We ran r2SCAN+rVV10 shifted to the HSE06 gap on C16H12BrNO5S [P-1] and found that its refractive index at 589 nm at 26° to the c axis is 1.74, its refractive index n at 39° from [100] (λ = 589 nm) is 1.80 and its 589 nm refractive index along an indicatrix axis inclined at 10° to b is 2.00.
We ran r2SCAN on Y3ScRu8 [R3m] and found that its principal component of the electric field gradient at the scandium site is -0.04 ×10²¹ V/m², its EFG asymmetry (Sc) is 0.00, its unsigned quadrupole coupling constant (QCC) of Sc is 0.227 MHz and its highest nuclear quadrupole resonance frequency of scandium is 0.049 MHz.
When Si2Ge3C [Imm2] (at a pressure of 20 GPa) is calculated with r2SCAN, the lowest optical-branch frequency at the BZ center (negative for an imaginary mode) is 69.86 1/cm.
When Ag2CuCoO4 [P2/m] is calculated with r2SCAN+U, the bulk modulus K is 169 GPa.
We ran r2SCAN on Zn2AuMgBa [Imm2] and found that its unsigned quadrupole coupling constant (QCC) of Mg is 0.887 MHz and its highest nuclear quadrupole resonance frequency of magnesium is 0.241 MHz.
When conduction-band electrons in Li2C6H4O8S2·2H2O [P-1] is calculated with r2SCAN + SOC (remark: The electrons are so heavy that they may hop rather than move in bands, which the calculation assumes), the Seebeck coefficient at 900 K and a carrier concentration of 1e+18 cm⁻³ is -755 μV/K, the Seebeck coefficient at 900 K and a carrier concentration of 1e+19 cm⁻³ is -556 μV/K, the Seebeck coefficient at 900 K and a carrier concentration of 1e+20 cm⁻³ is -357 μV/K and the Seebeck coefficient at 900 K and a carrier concentration of 1e+21 cm⁻³ is -150 μV/K.
We ran r2SCAN on Sc3CuAg2 [P4/mmm] and found that its N(EF) is 0.67 per eV per atom.
When Ga4RhRu2Sc [R-3m] is calculated with r2SCAN, the Sc 3d PDOS per atom integrated over occupied states is 2.0, the mean energy of the filled scandium 3d states measured from the Fermi level is -2.37 eV, the Ru 4d PDOS per atom integrated over occupied states is 7.5, the mean energy of the filled ruthenium 4d states measured from the Fermi level is -2.11 eV, the Rh 4d PDOS per atom integrated over occupied states is 8.4 and the mean energy of the filled rhodium 4d states measured from the Fermi level is -2.86 eV.
In the lab, Ag3Hg4 (phase not stated) shows a formation enthalpy of -0.7 kcal/mol, or -0.0043 eV/atom. When Ag3Hg4 [I4/mmm] is calculated with HSE06, the E_f is 0.03 eV per atom.
We ran r2SCAN on Gd2IrO6 [P212121] (at 300 K) and found that its κ_lat is 3.7 W/m·K, its isotopically pure lattice thermal conductivity is 3.7 W/m·K, its lattice thermal conductivity at a grain size of 100 nm is 2.3 W/m·K, its lattice component of thermal diffusivity is 1.5 mm²/s, its volumetric heat capacity at constant volume is 2.43 MJ/(m³ K) and its Cv-weighted anharmonic phonon linewidth as % of frequency is 1.7.
We ran HSE06 on CdAg2SiS3Te [Cm] ((001) in-plane biaxial strain of +0.8%) and found that its calculated VBM–CBM gap is 1.53 eV.
We ran r2SCAN with hybrid band edges on an a-Ga0.5Si0.5O1.07N0.46/InSb stack (remark: a learned potential made the glass; this method failed its lab check) and found that its conduction-band offset ΔEc (insulator relative to the semiconductor) is 2.907 eV and its valence-band offset ΔEv (hole barrier) is 2.369 eV.